DFT results

Task: estimate the PBEsol result for hexagonal MgPtY [P-62m, hexagonal].
Answer: unit cell volume 186.5 Å³, number of atoms in the cell 9 and volume per atom 20.72 Å³

Task: estimate the r2SCAN result for KRu2(P2O7)2 [P-1].
Answer: unit cell volume (21 atoms) 261.9 Å³